Calculated properties

Compound  Space group  Theory  Computed band gap including spin-orbit coupling [eV]
Sr$_3$Mg$_2$Au$_4$Ga$_2$  No. 164  r2SCAN meta-GGA  0.00